Hg3Zn2S3Se2 (Cm) was studied in DFT (r2SCAN), where its volume of the conventional unit cell equals 490.4 Å³ and its number of formula units Z equals 2. tetragonal Bi2Sr5OTe (P4/mmm) was studied in r2SCAN+rVV10, where its cell volume V (Z = 1) equals 297.5 Å³ and its volume per atom equals 33.05 Å³. Within DFT (LDA), cubic Ta3Hf (Fm-3m) is found to have a unit-cell volume of 286.2 Å³ and a number of atoms in the cell of 16. rhombohedral HfCuNS (R-3m) was studied in hybrid DFT (HSE06), where its unit cell volume (hexagonal axes) equals 338.5 Å³, its number of formula units Z equals 6 and its volume per atom equals 14.10 Å³. monoclinic UBa3O6 (P21/c) was studied in DFT (r2SCAN), where its unit cell volume equals 370.6 Å³ and its number of atoms in the cell equals 20. Within DFT (PBEsol), orthorhombic Al8Cu2Ni2W3Ru (Fmmm) is found to have a unit cell volume of 865.8 Å³ and a number of atoms in the cell of 64. monoclinic AlGaInN3 (P21) was studied in DFT (LDA), where its volume of the unit cell equals 144.1 Å³, its number of formula units Z equals 2 and its volume per atom equals 12.00 Å³. monoclinic Bi3SbS2Se2Te2 (Cm) was studied in r2SCAN+D3(BJ), where its cell volume equals 592.9 Å³ and its number of atoms in the cell equals 20.